Compound & Space group & Method & D(E$_F$) [per eV per atom] \\
\hline
Co$_3$La$_2$ & Immm & DFT-r2SCAN & 0.57 \\
La$_6$CBi$_3$ & P2$_1$/c & r²SCAN+rVV10 & 0.58 \\
Ta$_2$Ti$_4$C$_5$ & C2/m & DFT-r2SCAN & 0.32 \\
Ga$_3$InRh$_4$Sr$_2$ & P$\bar{4}$m2 & DFT-r2SCAN & 0.41 \\
ScAg2Zn & F-43m & DFT-r2SCAN & 0.65 \\
ZrHf$_2$MgN & P4/mmm & DFT-r2SCAN & 0.57 \\
CuPt$_9$Sb$_2$ & P4/mmm & DFT-r2SCAN & 0.50 \\
MgNiIn & Pnma & DFT-r2SCAN & 0.40 \\